Computed values

Compound; Space group; Functional; Result
YZnSn; P63/mmc, No. 194; DFT (PBEsol); "unit cell volume 266.9 Å³; number of formula units Z 4"
ZrTi2N3; Immm, No. 71; DFT (PBE); unit cell volume (12 atoms) 126.1 Å³
MgIr2Si2; I4/mmm, No. 139; DFT (r2SCAN); unit cell volume (10 atoms) 157.4 Å³
Be5SiAs2; I-4m2, No. 119; DFT (r2SCAN); "unit cell volume 221.6 Å³; number of atoms in the cell 16"
NbN; Fm-3m; DFT (PBEsol); unit cell volume (8 atoms) 84.03 Å³
MgZrSi; Pnma, No. 62; DFT (PBEsol); "unit cell volume (12 atoms) 216.4 Å³; volume per atom 18.03 Å³"
Sn3Pb3Se5Te; P3m1; DFT (PBEsol); "unit cell volume 337.4 Å³; number of formula units Z 1; volume per atom 28.12 Å³"
Li2AgPb; F-43m, No. 216; DFT (PBEsol); "unit cell volume 289.6 Å³; number of formula units Z 4"
Ni2WSn; Fm-3m, No. 225; SevenNet-l3i5 (machine-learned potential); unit cell volume (Z = 4) 227.0 Å³
Zr3HfTi4Si8; Pmm2, No. 25; revPBE; "unit cell volume 269.1 Å³; number of formula units Z 1; volume per atom 16.82 Å³"
ferroelectric lithium niobate; -; PET-OMat-S (machine-learned potential); "unit cell volume (hexagonal axes) 331.8 Å³; number of atoms in the cell 30"
HfTaAg; P4/nmm, No. 129; HSE03; "unit cell volume 114.3 Å³; number of formula units Z 2; volume per atom 19.05 Å³"
In5PAs4; R3m, No. 160; DFT (PBEsol); unit cell volume (hexagonal axes, 30 atoms) 828.4 Å³
TiCu2Al; P4/mmm, No. 123; hybrid DFT (HSE06); "unit cell volume 55.51 Å³; number of atoms in the cell 4"
Sc2ReIn; Fm-3m, No. 225; r²SCAN+rVV10; unit cell volume (16 atoms) 302.6 Å³
Na2LiNbO4; P-6m2, No. 187; MACE-MPA-0 (machine-learned potential); "unit cell volume 102.9 Å³; number of formula units Z 1"
Zr2AuAg; P4mm, No. 99; AM05; "unit cell volume 77.26 Å³; number of atoms in the cell 4"
Y4N3; I4/mmm, No. 139; r²SCAN+SOC; "unit cell volume 237.7 Å³; number of atoms in the cell 14"
NbV5; Cmmm, No. 65; BEEF-vdW; unit cell volume (12 atoms) 171.8 Å³
B1 zinc oxide; -; DFT (PBEsol); unit cell volume (Z = 4) 78.09 Å³
LaTiAs2; P3; r²SCAN+rVV10; "unit cell volume 1931 Å³; number of atoms in the cell 80; volume per atom 24.14 Å³"
stannite copper zinc germanium sulfide; I-42m, No. 121; DFT (r2SCAN); "unit cell volume 296.1 Å³; number of atoms in the cell 16; volume per atom 18.50 Å³"
Zr3Se2Te4; P-3m1, No. 164; DFT (LDA); unit cell volume (9 atoms) 241.3 Å³
Fe9CoPt2; C2/m, No. 12; EAM (force field); "unit cell volume 276.3 Å³; number of atoms in the cell 24"